DFT results

Formula & Space group & Functional & Result \\
\hline
TeSe & C2, #5 & PET-OMAD-S+D3(BJ) (machine-learned potential) & unit cell volume 311.4 Å³; number of atoms in the cell 12; volume per atom 25.95 Å³ \\
Rh4InAs3 & Imm2, #44 & DFT (r2SCAN) & unit cell volume (Z = 2) 262.6 Å³ \\
Li2MgCdAs2 & P-4m2, #115 & hybrid DFT (HSE06) & unit cell volume 120.3 Å³; number of formula units Z 1; volume per atom 20.05 Å³ \\
Cu3Si & P6_3/mmc, #194 & DFT (r2SCAN) & unit cell volume 93.22 Å³; number of formula units Z 2 \\